Calculated properties

Formula	Space group	System	Theory	Remark	Result
Ni3Cu3Al2	R3m	neutral Al vacancy (8-fold site), 32-atom cell, from the pure elements	AM05	doubtful: it includes the strain energy of another functional's geometry	formation enthalpy 2.47 eV
monoclinic AgPt2Ca2	C2/c	-	r²SCAN	-	minimum Pt–Pt interatomic distance 2.63 Å; closest Pt–Ag contact distance 2.71 Å; closest Ca–Pt contact distance 2.95 Å
Tl3Ag2PaSe6	C2/m	-	r²SCAN+rVV10	-	principal component of the electric field gradient at the silver site 0.74 ×10²¹ V/m²; asymmetry parameter η of the Ag EFG tensor 0.39
orthorhombic FeP3O9	P2_12_12_1	-	r²SCAN+U	-	principal component of the electric field gradient at the iron site 2.46 ×10²¹ V/m²; asymmetry parameter η of the Fe EFG tensor 0.65